Calculated properties

1. RbCoOs$_2$O$_8$ in C2/m, #12: r2SCAN+U density of states at the Fermi energy 0.35 per eV per atom
2. ScZr$_2$Mn in I4/mmm, #139: r2SCAN (remark: metallic, and in good metals electrons carry most of the heat) K/μ 2.72, longitudinal acoustic velocity 4.47 km/s, transverse sound velocity 2.22 km/s, Debye-averaged speed of sound 2.49 km/s, T$_D$ 267 K, minimum lattice contribution to the thermal conductivity 0.64 W m-1 K-1
3. CdSiP2 in P-4m2: r2SCAN ΔH$_f$ -0.18 eV atom⁻¹; vs experimental value: CdSiP2 (I-42d): formation enthalpy = -108.8 kJ/mol
4. Ca$_3$Pt$_2$Sn$_7$ in Cmmm, #65: r2SCAN ratio of absorption cross-section to particle volume for a small sphere suspended in water at wavelengths of 400 to 700 nm 17 μm²/μm³, ratio of absorption cross-section to particle volume for a small sphere suspended in water at wavelengths of 700 to 1350 nm 5.3 μm²/μm³
5. AcRhPO in P4/nmm: r2SCAN cell volume per atom 18.7 Å^3/atom
6. Na$_4$Au$_2$BiP in Amm2, #38: r2SCAN effective mass of electrons along the crystallographic a axis 0.081 mₑ, b-axis electron effective mass 0.51 mₑ, effective electron mass in the c direction 0.64 mₑ
7. FrYbTe2 in R-3m: r2SCAN+rVV10 computed band gap with SOC 0.00 eV
8. Zr2Zn2Ga in P4/mbm: r2SCAN absorptive part ε$_2$ of the interband dielectric function averaged from 800 to 2500 nm 26
9. Sr$_2$Ca$_6$Pd in Fm$\bar{3}$m, #225: r2SCAN (remark: metallic, and in good metals electrons carry most of the heat) K/μ 1.89, longitudinal acoustic velocity 3.63 km/s, transverse sound velocity 2.02 km/s, Debye-averaged speed of sound 2.25 km/s, T$_D$ 193 K, minimum lattice contribution to the thermal conductivity 0.35 W m-1 K-1
10. ZnZr$_3$Ti$_2$ in P4/mmm, #123, in the MgZr$_3$Ti$_2$ lattice: PBEsol (remark: doubtful) resistivity ρ at 300 K 172.3 μΩ·cm
11. MnGaSi in I4/mmm, +2% biaxial strain in the (001) plane: SevenNet-0 (machine-learned potential) wavenumber of the lowest-lying optical phonon at the Brillouin zone centre (negative if imaginary) 60.74 cm^-1
12. Be2PbS3 in P-3m1: r2SCAN+D3(BJ) cell volume per atom 16.1 Å^3/atom